r²SCAN with spin–orbit coupling run on ClMg2O4P (space group Pna2_1, no. 33), conduction electrons finished: Seebeck coefficient at 600 K (doping 1e+18 per cm³) = -475 μV/K, Seebeck coefficient at 600 K (doping 1e+19 per cm³) = -280 μV/K, Seebeck coefficient at 600 K (doping 1e+20 per cm³) = -112 μV/K
DFT (LDA) run on Y2ZnIn (space group Fm-3m), (110) surface, 12.8 Å film (remark: doubtful) finished: density of states within about 0.2 eV of the Fermi level = 1.034 states/eV per atom
r²SCAN+rVV10 run on tetragonal Br6Rb2Te (space group I4/m, no. 87) finished: mean phonon frequency (Rb) = 53 cm-1, mean phonon frequency (Te) = 140 cm-1, mean phonon frequency (Br) = 87 cm-1
r²SCAN+U run on K2Ni2O7Ti2 (space group P-31m, no. 162), neutral vacancy on the O sublattice finished: change of the net moment by a vacancy = 0.00 μB
DFT (r2SCAN) run on YScAgAu (space group P4mm) finished: bulk modulus = 91 GPa
DD-RSH-CAM run on beta-N4Si3 (space group P6_3/m, no. 176), Mn interstitial (remark: further charges may be stable) finished: transition level above valence band (+2/+1) = 4.50 eV, transition level below conduction band (+2/+1) = 2.41 eV
mBEEF run on C3Mo2W (space group Amm2, no. 38) finished: density of states within about 0.2 eV of the Fermi level = 0.182 states/eV per atom
r²SCAN+U run on CuO8P2Te (space group P2_1/m, no. 11) finished: magnetic moment = 0.0 μB/atom